First-principles data

Compound & Space group & System & Functional & Result & lab value \\
\hline
SiC & Pnnm & - & r²SCAN & lowest optical phonon at the zone centre (negative if imaginary) 205.6 cm⁻¹; mean lattice thermal conductivity at 300 K 300.1 W/(m K); mean lattice thermal conductivity at 300 K with a single isotope of each element 332.4 W/(m K) & SiC (α, P63mc): thermal conductivity = 500 W/(m K) (298 K) \\
Al3 Cu2 & P$\bar{3}$m1 & uniaxial ε_[11$\bar{2}$0] = +2%, ε$_{⊥}$ = 0 & EAM (force field) & lowest optical phonon at the zone centre (negative if imaginary) 170.8 cm⁻¹ & - \\
TaNbSiC3 & P3m1 & on the lattice of TaCrSiC3 & r²SCAN & lowest optical phonon at the zone centre (negative if imaginary) 64.00 cm⁻¹ & - \\
Ga2 In3 P4 Sb1 & R3m & (0001) biaxial strain, ε = -0.8% & PBEsol & lowest optical phonon at the zone centre (negative if imaginary) 25.95 cm⁻¹ & - \\
La2MnFeO6 & R-3 & - & HSE06 & lowest optical phonon at the zone centre (negative if imaginary) 65.06 cm⁻¹ & - \\
delafossite CuInO$_{2}$ & - & uniaxial ε_[11$\bar{2}$0] = +1.5%, ε$_{⊥}$ = 0 & MACE-MPA-0 (machine-learned potential) & lowest optical phonon at the zone centre (negative if imaginary) 112.9 cm⁻¹ & - \\
F6 Na1 Rb1 Rh1 & P312 & - & PBEsol & lowest optical phonon at the zone centre (negative if imaginary) 47.87 cm⁻¹ & - \\
Cu3Au-type ScIr$_{3}$ & - & - & PET-OMAD-S (machine-learned potential) & lowest optical phonon at the zone centre (negative if imaginary) 124.0 cm⁻¹ & - \\
Ge1 Hg2 Sb4 Sn1 & I$\bar{4}$ & - & PBEsol & lowest optical phonon at the zone centre (negative if imaginary) 19.54 cm⁻¹ & - \\
Ge2 O8 Si1 Sn1 & P2/m & - & MACE-MPA-0 (machine-learned potential) & lowest optical phonon at the zone centre (negative if imaginary) 143.2 cm⁻¹ & - \\
Zr4Mo4Al3Ga & Amm2 & - & PET-OMAD-S (machine-learned potential) & lowest optical phonon at the zone centre (negative if imaginary) -72.64 cm⁻¹ & - \\
Ga2 Mg1 Sr1 Zn1 & I$\bar{4}$m2 & - & vdW-DF-cx & lowest optical phonon at the zone centre (negative if imaginary) 98.02 cm⁻¹ & - \\
La3YAs4 & Cmmm & on the lattice of La3YSb4 & PBEsol & lowest optical phonon at the zone centre (negative if imaginary) 61.96 cm⁻¹ & - \\
C1 Mg2 & Fm$\bar{3}$m & (110) biaxial strain, ε = +0.75% & r²SCAN+D4 & lowest optical phonon at the zone centre (negative if imaginary) 373.8 cm⁻¹; mean electronic relative permittivity 7.799; long-wavelength refractive index (mean over directions) 2.793 & - \\
Co1 Si2 & I4/mcm & - & r²SCAN & lowest optical phonon at the zone centre (negative if imaginary) 180.2 cm⁻¹ & - \\
Al1 As4 B3 & R3m & at 5 gigapascals & r²SCAN & lowest optical phonon at the zone centre (negative if imaginary) 72.84 cm⁻¹ & - \\